When the (101) face of C$_4$H$_{12}$N$_2$O$_6$V$_2$ in P2$_1$/c, monoclinic (terminated by a half-occupied layer of O$_2$H$_2$, with H (out of VCNH), H (out of COH$_3$), COH$_2$ (out of COH$_3$), VCN (out of VCNH), a half-occupied layer of O$_2$H$_2$ and O$_2$H$_2$ beneath, from the bulk band edges) is calculated with r2SCAN+U+rVV10, the surface IP is 7.14 eV.
When the (40$\bar{1}$) face of TiGeTe$_6$ in C2/m, monoclinic (Te-terminated, with a half-occupied layer of Te, Te, a half-occupied layer of Te and Te beneath, from the bulk band edges) is calculated with r2SCAN+rVV10, the surface IP is 4.91 eV.
When the (100) face of HoVO$_4$ (holmium orthovanadate) in I4$_1$/amd, tetragonal (O-terminated, with HoVO$_2$ beneath, from the bulk band edges) is calculated with HSE06 (remark: 4f levels left out), the surface IP is 8.76 eV.
We ran r2SCAN on the (111) face of monoclinic barium bismuthate in C2/m, monoclinic (O-terminated, with O and O beneath, from the bulk band edges) and found that its surface IP is 4.75 eV.
We ran r2SCAN+rVV10 on the (20$\bar{1}$) face of InTeI in P2$_1$/c, monoclinic (I-terminated, with Te and In beneath, from the bulk band edges) and found that its surface IP is 6.34 eV.
We ran HSE06 on the (100) face of CsVO$_2$(SeO$_3$) in P2$_1$, monoclinic (Cs-terminated, with O, O, a half-occupied layer of O, V and Se beneath, from the bulk band edges) and found that its surface IP is 7.55 eV.
We ran HSE06+D3(BJ) on a sheet of TiSn$_4$S$_9$Se in Cm, monoclinic (1 ML) and found that its surface IP is 6.71 eV.
We ran HSE06 on the (001) face of alpha-vanadium pentoxide (O-terminated, with V beneath, from the bulk band edges) and found that its surface IP is 9.64 eV.
When a sheet of Pt2S3Se in P21/m (1 layer) is calculated with rev-vdW-DF2, the surface IP is 6.27 eV.
We ran optB88-vdW on the (100) face of KFeAgF$_6$ in C2, monoclinic (film 8.8 angstroms in thickness) and found that its surface IP is 7.10 eV.
We ran HSE06 on the (100) face of piemontite (Ca$_2$MnAl$_2$Si$_3$O$_{12}$(OH)) (Ca-terminated, with O, O and O beneath, from the bulk band edges) and found that its surface IP is 6.21 eV.
We ran HSE06 on the (001) face of Sr$_2$SiS$_4$ in P2$_1$/m, monoclinic (Sr-terminated, with S beneath, from the bulk band edges) and found that its surface IP is 4.87 eV.
We ran r2SCAN on the (201) face of YSc$_3$O$_6$ in Ia$\bar{3}$, cubic (terminated by O (out of 4 O), with Sc, ScO, O, 3 O (out of 4 O) and Y$_2$Sc$_2$ beneath, from the bulk band edges) and found that its surface IP is 6.39 eV.
When the (100) face of tetragonal double perovskite strontium zinc tungstate (film 5.5 angstroms in thickness) is calculated with HSE06, the surface IP is 5.95 eV.
When the (013) surface of CuZr2N3 in Immm is calculated with r2SCAN, the surface IP is 3.85 eV.
We ran r2SCAN on the (100) face of Ca$_2$CuF$_8$ in C2/m, monoclinic (film 8.9 angstroms in thickness) and found that its surface IP is 7.88 eV.
We ran r2SCAN on the (201) surface of ScSe2 in C2/m (ending in Se over Se and Sc, from the bulk band edges) and found that its surface IP is 5.88 eV.
We ran HSE06 on the (100) face of Sr$_2$MoO$_4$ in Pbca, orthorhombic (terminated by a half-occupied layer of O, with Sr$_2$MoO$_2$ beneath, from the bulk band edges) and found that its surface IP is 3.64 eV.
We ran HSE06 on the (001) face of Na$_4$FeO$_4$ (sodium ferrate(IV)) in P$\bar{1}$, triclinic (Na-terminated, with O beneath, from the bulk band edges) and found that its surface IP is 4.64 eV.
When the (103) surface of Ba2CaO2F2 in I4/mmm (ending in half a plane of O over F, from the bulk band edges) is calculated with r2SCAN, the surface IP is 3.86 eV.
We ran r2SCAN on the (001) Ca2NiRuO6 surface in C2/m (outermost layer Ni, subsurface O, from the bulk band edges) and found that its surface IP is 4.24 eV.
When the (100) face of CsOH·3H$_2$O in P2$_1$/c, monoclinic (terminated by 2 H, with 2 O beneath, from the bulk band edges) is calculated with r2SCAN+rVV10, the surface IP is 6.24 eV.
We ran HSE06 on the (100) face of zinc-blende magnesium selenide (terminated by a half-occupied layer of Mg, with Se beneath, from the bulk band edges) and found that its surface IP is 6.19 eV.
When the (221) face of BiMg$_2$O$_2$(PO$_4$) in Cmcm, orthorhombic (O-terminated, with O beneath, from the bulk band edges) is calculated with HSE06, the surface IP is 7.83 eV.